HSE predicts that BiInSe2 [R-3m, rhombohedral] has a theoretical band gap in the presence of spin-orbit coupling of 0.11 eV.
r²SCAN predicts that Pd2AgSn2 [P-3m1, trigonal] has a theoretical band gap in the presence of spin-orbit coupling of 0.00 eV.
HSE gives Cs4CdU3O12 [Im-3m, cubic] a theoretical band gap in the presence of spin-orbit coupling of 2.93 eV.
HSE gives K2Cd4MnO4(ClO4)(OH)8 [P-1] a theoretical band gap in the presence of spin-orbit coupling of 1.63 eV.
r²SCAN gives Mg3PdAu2Ga3 [P-62m, hexagonal] a theoretical band gap in the presence of spin-orbit coupling of 0.00 eV.
HSE predicts that YBi2SbO8 [Cmmm, orthorhombic] has a theoretical band gap in the presence of spin-orbit coupling of 0.00 eV.
r2SCAN+rVV10 gives CsKCd2BiSb [P3m1, trigonal] a theoretical band gap in the presence of spin-orbit coupling of 0.17 eV.
r2SCAN+rVV10 predicts that Sr3PdSn3Bi2 [P-62m, hexagonal] has a theoretical band gap in the presence of spin-orbit coupling of 0.00 eV.
r²SCAN gives Y3Pt5Si [Imma, orthorhombic] a theoretical band gap in the presence of spin-orbit coupling of 0.00 eV.
r²SCAN gives AuNbSe2 [P63/mmc] a theoretical band gap in the presence of spin-orbit coupling of 0.00 eV.
r²SCAN gives ScCoPtAl [F-43m, cubic] a theoretical band gap in the presence of spin-orbit coupling of 0.00 eV.
r²SCAN predicts that Sc3Cu2Au [P4/mmm, tetragonal] has a theoretical band gap in the presence of spin-orbit coupling of 0.00 eV.
r²SCAN gives Sc2Mn2Sn2C [C2/m, monoclinic] a theoretical band gap in the presence of spin-orbit coupling of 0.00 eV.
HSE gives a random alloy of Y0.375Bi0.625VO4 [I41/amd] a theoretical band gap in the presence of spin-orbit coupling of 3.96 eV, a theoretical Eg bowing factor of 1.34 eV and a bowing parameter b (with SOC) of 1.57 eV.
r²SCAN gives LaY3Au2 [Pmc21] a theoretical band gap in the presence of spin-orbit coupling of 0.00 eV.
r²SCAN gives Hf4Ir5Zn [P4/mmm, tetragonal] a theoretical band gap in the presence of spin-orbit coupling of 0.00 eV.